Simulation summary

HfTiRu$_2$H$_6$ in Amm2 was studied in r2SCAN, where its cell volume V (20 atoms) equals 164.8 Å³.
Sc$_2$TiGaN in P4/mmm was studied in r2SCAN, where its conventional cell volume (Z = 1) equals 78.65 Å³.